## BaRuSbO6 (P312, trigonal)
r2SCAN results
hole mass (in the ab plane): 7.3 m_e
hole mass (along c): 18 m_e

## Sc3AuC (Imma)
r2SCAN results
absorption of a small sphere in water (400 to 700 nm): 15 μm²/μm³
absorption of a small sphere in water (700 to 1350 nm): 7.7 μm²/μm³